Simulation summary

According to r²SCAN+rVV10, Ca₂Se₆Tl₃U (C2/m, no. 12) has a square root of the a-axis mean-square displacement of Tl at 298 K of 0.155 angstrom, an rms displacement of Tl along the b axis at 298 K of 0.151 angstrom, an rms displacement of Tl along c at 298 K of 0.157 angstrom, a square root of the a-axis mean-square displacement of Ca at 298 K of 0.101 angstrom, an rms displacement of Ca along the b axis at 298 K of 0.101 angstrom and an rms displacement of Ca along c at 298 K of 0.128 angstrom.